Calculated properties

orthorhombic Ga3AlAsSb3 [Pmm2, #25], (100)-plane biaxial strain: +2.4% by DFT (r2SCAN) → largest Ga–ligand distance in the first coordination shell 2.725 Å, lattice strain perpendicular to the (100) planes -1.115 %